According to r²SCAN, Lu3Mg2MnS8 (R-3m) has a mean Bader charge (Lu) of 2.00 e, a mean Bader charge (Mg) of 1.69 e, a mean Bader charge (Mn) of 1.38 e and a mean Bader charge (S) of -1.34 e. At the r2SCAN+rVV10 level, orthorhombic C14H8N2O8 (Aea2) shows a mean Bader charge (C) of 0.66 e, a mean Bader charge (H) of 0.39 e, a mean Bader charge (O) of -1.23 e and a mean Bader charge (N) of -1.27 e. According to r2SCAN+rVV10, monoclinic PuGeI6 (C2/m) has a mean Bader charge (Pu) of 1.80 e, a mean Bader charge (Ge) of 0.79 e and a mean Bader charge (I) of -0.43 e. According to r²SCAN, cubic intermetallic HoCu4Au (F-43m) has a mean Bader charge (Ho) of 1.61 e, a mean Bader charge (Cu) of -0.19 e and a mean Bader charge (Au) of -0.86 e. At the r²SCAN level, orthorhombic intermetallic FeRh6Pt5 (Immm) shows a mean Bader charge (Fe) of 0.88 e, a mean Bader charge (Rh) of 0.08 e and a mean Bader charge (Pt) of -0.27 e. According to r²SCAN, hexagonal intermetallic BaIrAl9 (P6_3/mmc) has a mean Bader charge (Ba) of 1.13 e, a mean Bader charge (Ir) of -5.41 e and a mean Bader charge (Al) of 0.48 e. According to r²SCAN, orthorhombic potassium strontium orthovanadate (Pnma) has a mean Bader charge (K) of 0.85 e, a mean Bader charge (Sr) of 1.67 e, a mean Bader charge (V) of 2.21 e and a mean Bader charge (O) of -1.18 e. According to r2SCAN+rVV10, orthorhombic intermetallic BaCa2Ir (Cmcm) has a mean Bader charge (Ba) of 0.79 e, a mean Bader charge (Ca) of 0.94 e and a mean Bader charge (Ir) of -2.67 e. At the r2SCAN+U level, monoclinic CuNi2(PO4)2 (P2_1/c) shows a mean Bader charge (Cu) of 1.29 e, a mean Bader charge (Ni) of 1.41 e, a mean Bader charge (P) of 3.87 e and a mean Bader charge (O) of -1.48 e. At the r²SCAN level, eta-Ti4Ni2N shows a mean Bader charge (Ti) of 1.31 e, a mean Bader charge (Ni) of -1.69 e and a mean Bader charge (N) of -1.88 e. At the r²SCAN level, trigonal Hf4In2CN (P-3m1) shows a mean Bader charge (Hf) of 1.55 e, a mean Bader charge (In) of -0.93 e, a mean Bader charge (C) of -2.29 e and a mean Bader charge (N) of -2.04 e. According to r²SCAN, monoclinic intermetallic Ca4Rh3 (C2/c) has a mean Bader charge (Ca) of 1.26 e and a mean Bader charge (Rh) of -1.68 e. At the r²SCAN level, monoclinic Pd8ZnSb2 (palladium zinc antimonide) (C2/m) shows a mean Bader charge (Pd) of -0.23 e, a mean Bader charge (Zn) of 0.50 e and a mean Bader charge (Sb) of 0.65 e. At the r²SCAN level, orthorhombic intermetallic Ho3Ag3Ga8 (Immm) shows a mean Bader charge (Ho) of 1.53 e, a mean Bader charge (Ag) of -0.44 e and a mean Bader charge (Ga) of -0.41 e. According to r²SCAN, Cd3PtO2(BO3)2 (C2/m) has a mean Bader charge (Cd) of 1.39 e, a mean Bader charge (Pt) of 1.59 e, a mean Bader charge (B) of 2.41 e and a mean Bader charge (O) of -1.32 e. According to r²SCAN, Cr5NiIr6 (Immm) has a mean Bader charge (Cr) of 0.97 e, a mean Bader charge (Ni) of 0.15 e and a mean Bader charge (Ir) of -0.83 e. According to r²SCAN, ScMgAu2Si2 (P-6m2) has a mean Bader charge (Sc) of 1.57 e, a mean Bader charge (Mg) of 1.64 e, a mean Bader charge (Au) of -1.53 e and a mean Bader charge (Si) of -0.08 e. According to r²SCAN, tetragonal intermetallic YZrAg4 (P4/mmm) has a mean Bader charge (Y) of 1.65 e, a mean Bader charge (Zr) of 1.51 e and a mean Bader charge (Ag) of -0.79 e. According to r²SCAN, tetragonal intermetallic ScFeGa5 (P4/mmm) has a mean Bader charge (Sc) of 1.43 e, a mean Bader charge (Fe) of -0.24 e and a mean Bader charge (Ga) of -0.24 e. At the r2SCAN+rVV10 level, triclinic C17H11N3 (P-1) shows a mean Bader charge (C) of 0.18 e, a mean Bader charge (H) of 0.07 e and a mean Bader charge (N) of -1.28 e. According to r2SCAN+rVV10, tetragonal Ba3SrCl8 (barium strontium chloride) (I4/mmm) has a mean Bader charge (Ba) of 1.62 e, a mean Bader charge (Sr) of 1.67 e and a mean Bader charge (Cl) of -0.82 e. According to r2SCAN+rVV10, triclinic C18H20CuN2O4 (P-1) has a mean Bader charge (N) of -0.71 e, a mean Bader charge (H) of 0.10 e, a mean Bader charge (Cu) of 1.14 e, a mean Bader charge (C) of 0.12 e and a mean Bader charge (O) of -1.00 e. According to r²SCAN, YMgPtAg (F-43m) has a mean Bader charge (Y) of 1.73 e, a mean Bader charge (Mg) of 1.55 e, a mean Bader charge (Pt) of -2.20 e and a mean Bader charge (Ag) of -1.07 e. At the r²SCAN level, monoclinic Ti8GeSb2 (C2/m) shows a mean Bader charge (Ti) of 0.59 e, a mean Bader charge (Ge) of -1.61 e and a mean Bader charge (Sb) of -1.57 e.